Simulation summary

ErSeI in Pmmn by DFT (PBE) → volume of the unit cell 239.8 Å³, number of atoms in the cell 6